DFT results

We ran r²SCAN+rVV10 on SrICl [P21/m] and found that its electron density of states mass is 1.8 m_e, its effective density of conduction states at 300 K is 6e+19 per cm³, its distance to the next conduction band is 0.06 eV, its hole mass is 1.6 m_e, its hole density of states mass is 2.3 m_e and its effective density of valence states at 300 K is 8.7e+19 per cm³.
We ran r2SCAN meta-GGA on YbGeF7 [P21] and found that its electron density of states mass is 21 m_e, its effective density of conduction states at 300 K is 2.4e+21 per cm³, its distance to the next conduction band of its spin is 0.00 eV, its distance to the conduction bottom of the other spin is 4.61 eV, its hole density of states mass is 29 m_e and its effective density of valence states at 300 K is 3.9e+21 per cm³.
We ran r²SCAN+rVV10 on AgBiSBr2 [Cmcm] and found that its electron density of states mass is 0.60 m_e, its effective density of conduction states at 300 K is 1.2e+19 per cm³, its distance to the next conduction band is 0.86 eV, its hole mass is 0.82 m_e, its hole density of states mass is 0.98 m_e and its effective density of valence states at 300 K is 2.4e+19 per cm³.
When C2H9MnNO7P2 [Cc] is calculated with r²SCAN+U+rVV10, the electron density of states mass is 0.70 m_e, the effective density of conduction states at 300 K is 1.5e+19 per cm³, the distance to the next conduction band of its spin is 0.47 eV, the hole density of states mass is 15 m_e, the effective density of valence states at 300 K is 1.5e+21 per cm³ and the distance to the next valence band of its spin is 0.00 eV.
When BaMgHgCl6 [P312, no. 149] is calculated with r²SCAN+rVV10, the electron density of states mass is 0.77 m_e, the effective density of conduction states at 300 K is 1.7e+19 per cm³, the distance to the next conduction band is 2.79 eV, the hole mass is 4.8 m_e, the hole density of states mass is 8.9 m_e and the effective density of valence states at 300 K is 6.7e+20 per cm³.
We ran r2SCAN meta-GGA on K4TiO4 [P-1] and found that its electron density of states mass is 0.63 m_e, its effective density of conduction states at 300 K is 1.2e+19 per cm³, its distance to the next conduction band is 0.87 eV, its hole mass is 12 m_e, its hole density of states mass is 9.6 m_e and its effective density of valence states at 300 K is 7.4e+20 per cm³.
When C7H16N2O [P21212, no. 18] is calculated with r²SCAN+rVV10, the electron density of states mass is 1.5 m_e, the effective density of conduction states at 300 K is 4.8e+19 per cm³, the distance to the next conduction band is 0.19 eV, the hole mass is 18 m_e, the hole density of states mass is 18 m_e and the effective density of valence states at 300 K is 2e+21 per cm³.
When Rb6AuH2Cl3 [C2/m, no. 12] is calculated with r²SCAN+rVV10, the electron density of states mass is 1.8 m_e, the effective density of conduction states at 300 K is 6.1e+19 per cm³, the distance to the next conduction band is 0.23 eV, the hole mass is 12 m_e, the hole density of states mass is 17 m_e and the effective density of valence states at 300 K is 1.8e+21 per cm³.
We ran r²SCAN+rVV10 on C12H17PS3 [P21, no. 4] and found that its electron density of states mass is 3.7 m_e, its effective density of conduction states at 300 K is 1.8e+20 per cm³, its distance to the next conduction band is 0.29 eV, its hole mass is 19 m_e, its hole density of states mass is 16 m_e and its effective density of valence states at 300 K is 1.6e+21 per cm³.
When Na6OSI2 [Fm-3m] is calculated with r2SCAN meta-GGA, the electron density of states mass is 0.30 m_e, the effective density of conduction states at 300 K is 4.1e+18 per cm³, the distance to the next conduction band is 1.68 eV, the hole mass is 4.6 m_e, the hole density of states mass is 8.1 m_e and the effective density of valence states at 300 K is 5.8e+20 per cm³.
We ran r2SCAN meta-GGA on SrBi2F8 [C2/m, no. 12] and found that its electron density of states mass is 1.5 m_e, its effective density of conduction states at 300 K is 4.5e+19 per cm³, its distance to the next conduction band is 1.12 eV, its hole mass is 2.0 m_e, its hole density of states mass is 3.2 m_e and its effective density of valence states at 300 K is 1.4e+20 per cm³.
When HgMnO3 [P-1, no. 2] is calculated with r²SCAN+U, the electron density of states mass is 1.1 m_e, the effective density of conduction states at 300 K is 2.8e+19 per cm³, the distance to the next conduction band of its spin is 0.46 eV, the hole mass is 4.7 m_e, the hole density of states mass is 7.3 m_e and the effective density of valence states at 300 K is 5e+20 per cm³.
We ran r²SCAN+U+rVV10 on LiBiMnCl6 [P-31c, no. 163] and found that its electron density of states mass is 2.0 m_e, its effective density of conduction states at 300 K is 7.3e+19 per cm³, its distance to the next conduction band of its spin is 0.03 eV, its hole mass is 7.3 m_e, its hole density of states mass is 15 m_e and its effective density of valence states at 300 K is 1.5e+21 per cm³.
We ran r2SCAN meta-GGA on K4P2S6·4H2O [P21/c, no. 14] and found that its electron density of states mass is 1.5 m_e, its effective density of conduction states at 300 K is 4.5e+19 per cm³, its distance to the next conduction band is 0.02 eV, its hole mass is 4.5 m_e, its hole density of states mass is 6.5 m_e and its effective density of valence states at 300 K is 4.2e+20 per cm³.
When Rb2KLaBr6 [P21/c] is calculated with r²SCAN+rVV10, the electron density of states mass is 37 m_e, the effective density of conduction states at 300 K is 5.7e+21 per cm³, the distance to the next conduction band is 0.00 eV, the hole mass is 13 m_e, the hole density of states mass is 14 m_e and the effective density of valence states at 300 K is 1.4e+21 per cm³.
We ran r²SCAN+rVV10 on C19H14Cl2N2O [P-1, no. 2] and found that its electron density of states mass is 5.7 m_e, its effective density of conduction states at 300 K is 3.4e+20 per cm³, its distance to the next conduction band is 0.02 eV, its hole mass is 12 m_e, its hole density of states mass is 8.9 m_e and its effective density of valence states at 300 K is 6.6e+20 per cm³.
We ran r²SCAN+rVV10 on Ba4P2Se [I41/amd, no. 141] and found that its electron density of states mass is 0.39 m_e, its effective density of conduction states at 300 K is 6.1e+18 per cm³, its distance to the next conduction band is 0.23 eV, its hole mass is 1.7 m_e, its hole density of states mass is 1.6 m_e and its effective density of valence states at 300 K is 4.9e+19 per cm³.
We ran r2SCAN meta-GGA on Tl2CuPdF6 [I4/mmm, no. 139] and found that its electron density of states mass is 1.6 m_e, its effective density of conduction states at 300 K is 4.9e+19 per cm³, its distance to the next conduction band of its spin is 0.25 eV, its hole mass is 1.7 m_e, its hole density of states mass is 3.3 m_e and its effective density of valence states at 300 K is 1.5e+20 per cm³.
We ran r²SCAN+U on MgMnV4O12 [P1] and found that its electron density of states mass is 6.1 m_e, its effective density of conduction states at 300 K is 3.8e+20 per cm³, its distance to the next conduction band of its spin is 0.07 eV, its distance to the conduction bottom of the other spin is 0.30 eV, its hole mass is 3.7 m_e and its hole density of states mass is 3.8 m_e.
When BaLaON [Pmc21, no. 26] is calculated with r2SCAN meta-GGA, the electron density of states mass is 0.43 m_e, the effective density of conduction states at 300 K is 7.1e+18 per cm³, the distance to the next conduction band is 0.92 eV, the hole mass is 1.5 m_e, the hole density of states mass is 2.1 m_e and the effective density of valence states at 300 K is 7.6e+19 per cm³.
When Na2CeMgSe4 [P2/m, no. 10] is calculated with r²SCAN+rVV10, the electron density of states mass is 38 m_e, the effective density of conduction states at 300 K is 5.9e+21 per cm³, the distance to the next conduction band is 0.00 eV, the hole mass is 1.9 m_e, the hole density of states mass is 5.1 m_e and the effective density of valence states at 300 K is 2.9e+20 per cm³.
We ran r²SCAN+rVV10 on C17H16INO2 [P21, no. 4] and found that its electron density of states mass is 6.5 m_e, its effective density of conduction states at 300 K is 4.2e+20 per cm³, its distance to the next conduction band is 0.00 eV, its hole mass is 12 m_e, its hole density of states mass is 8.1 m_e and its effective density of valence states at 300 K is 5.8e+20 per cm³.
When Ag3PTe4 [Pmn21, no. 31] is calculated with r²SCAN+rVV10, the electron density of states mass is 0.10 m_e, the effective density of conduction states at 300 K is 8.1e+17 per cm³, the distance to the next conduction band is 0.33 eV, the hole mass is 0.30 m_e, the hole density of states mass is 0.50 m_e and the effective density of valence states at 300 K is 8.8e+18 per cm³.
We ran r²SCAN+U on MnPO4 [P-1] and found that its electron density of states mass is 2.4 m_e, its effective density of conduction states at 300 K is 9.5e+19 per cm³, its distance to the next conduction band of its spin is 2.35 eV, its hole mass is 4.3 m_e, its hole density of states mass is 4.5 m_e and its effective density of valence states at 300 K is 2.4e+20 per cm³.
We ran r2SCAN meta-GGA on LiAgTe [F-43m] and found that its electron density of states mass is 0.14 m_e, its effective density of conduction states at 300 K is 1.3e+18 per cm³, its distance to the next conduction band is 2.61 eV, its hole mass is 0.49 m_e, its hole density of states mass is 1.5 m_e and its effective density of valence states at 300 K is 4.6e+19 per cm³.
When lithium vanadium diphosphate (LiVP2O7) [P21, no. 4] is calculated with r²SCAN+U, the electron density of states mass is 11 m_e, the effective density of conduction states at 300 K is 8.7e+20 per cm³, the distance to the next conduction band of its spin is 0.00 eV, the distance to the conduction bottom of the other spin is 1.28 eV, the hole mass is 11 m_e and the hole density of states mass is 7.7 m_e.
We ran r²SCAN+U on MgNi2F6 [P-31m, no. 162] and found that its electron density of states mass is 32 m_e, its effective density of conduction states at 300 K is 4.5e+21 per cm³, its distance to the next conduction band of its spin is 0.04 eV, its hole mass is 27 m_e, its hole density of states mass is 26 m_e and its effective density of valence states at 300 K is 3.3e+21 per cm³.
When Na2BeS2 [Ibam, no. 72] is calculated with r2SCAN meta-GGA, the electron density of states mass is 0.34 m_e, the effective density of conduction states at 300 K is 4.9e+18 per cm³, the distance to the next conduction band is 0.29 eV, the hole mass is 2.6 m_e, the hole density of states mass is 5.3 m_e and the effective density of valence states at 300 K is 3.1e+20 per cm³.
We ran r²SCAN+rVV10 on C8H10CdK2N2 [C2/c] and found that its electron density of states mass is 5.5 m_e, its effective density of conduction states at 300 K is 3.3e+20 per cm³, its distance to the next conduction band is 0.02 eV, its hole mass is 4.0 m_e, its hole density of states mass is 5.7 m_e and its effective density of valence states at 300 K is 3.4e+20 per cm³.